{"compound": "α-Zr", "space_group": "P63/mmc", "system": "at 3 GPa", "method": "GGA-PBEsol", "lowest Γ-point phonon frequency excluding acoustic modes (imaginary reported as negative) [cm^-1]": 63.40, "coefficient of linear expansion at 300 K averaged over the three principal axes [10⁻⁶/K]": 4.211, "mode-averaged Grüneisen parameter at T = 300 K": 0.719, "C_P(T = 300 K) [J/(mol K)]": 24.90, "entropy at 298.15 K [J/(mol K)]": 40.35, "experiment": "Zr (P63/mmc) at ambient pressure: linear thermal expansion coefficient 5.7 10⁻⁶/K (273 to 373 K), Grüneisen parameter 1.09, standard entropy 9.18 cal/(mol K) (298 K); Zr (α (hexagonal), P63/mmc) at ambient pressure: heat capacity 25.4 J/(mol K)"}